[HSE06 hybrid DFT] ordered Ba0.5Ca0.5Ga2O4(010) surface (No. 44), top layer BaCaO2, then Ga2O3, from the bulk band edges: surface ionization energy = 6.01 eV
[r2SCAN+rVV10] CuScSrTe3(010) surface (No. 11), 6.3 Å film: surface ionization energy = 4.43 eV
[r2SCAN meta-GGA] Ca2PbSnO6 (P21/c), (010) surface, 5.8 Å film: surface ionization energy = 5.97 eV
[r2SCAN meta-GGA] DyP5 (P21/m), (010) surface, ending in P over P and P, from the bulk band edges (remark: 4f levels left out): surface ionization energy = 5.37 eV
[HSE06 hybrid DFT] B2Ge2O8Sr(100) surface (No. 62), top layer O (out of 3 O), then 2 B, 2 O (out of 3 O) and 2 O, from the bulk band edges: surface ionization energy = 8.00 eV
[HSE06 hybrid DFT] Rb2BeF4 (rubidium tetrafluoroberyllate) (No. 62), (100) slab, top layer Rb, then F, from the bulk band edges: surface ionization energy = 7.88 eV
[r2SCAN meta-GGA] Ni4Sb4Ti3(001) surface (No. 121), top layer a half-occupied layer of Ni, then TiSb2, from the bulk band edges: surface ionization energy = 4.65 eV
[r2SCAN meta-GGA] Al2As2InSb(100) surface (No. 119), 8.5 Å film: surface ionization energy = 5.14 eV